| crystal | symmetry | case | functional | remark | surface energy [J/m²] |
|---|---|---|---|---|---|
| ScFeIrRh | No. 216 | (110)-oriented surface, 6.5 Å thin film | BLYP | doubtful: it includes the strain energy of another functional's geometry | 1.32 |
| SrBeF₄ | No. 141 | (110)-oriented surface | DFT (r2SCAN) | - | 0.56 |
| Ge₄Se₃S | No. 31 | (110)-oriented surface, Se termination above Ge | DFT (r2SCAN) | - | 0.14 |
| gamma-Ni₂SiO₄ | - | (210)-oriented surface | r2SCAN+U | may be polar | 1.86 |